Calculated properties

r2SCAN+rVV10 run on PtAg2F6 (0001) surface (No. 148), terminated by 3 F, with Ag beneath finished: surface energy = 0.23 J/m²
r2SCAN run on Pd12Mn3Ta (001) surface (No. 139) finished: surface energy = 1.54 J/m²
optB88-vdW run on Pd2Ti (001) surface (No. 139), 12.9-Å-thick slab (remark: doubtful: it includes the strain energy of another functional's geometry) finished: surface energy = 1.83 J/m²
HSE06 run on In6La5Sr (100) surface (No. 71), 8.3-Å-thick slab (remark: doubtful: it includes the strain energy of another functional's geometry) finished: surface energy = 0.81 J/m²
r2SCAN run on ZrSb12O20 (I23), (211) surface (remark: perhaps lowered by a distortion) finished: surface energy = 0.23 J/m²
PBEsol run on SnZn2Co (100) surface (No. 136), spin polarisation off finished: surface energy = 1.22 J/m²
r2SCAN run on beta-manganese monoboride (102) surface finished: surface energy = 2.91 J/m²
r2SCAN run on SnNi2CaAs (001) surface (No. 107), spin polarisation off finished: surface energy = 0.79 J/m²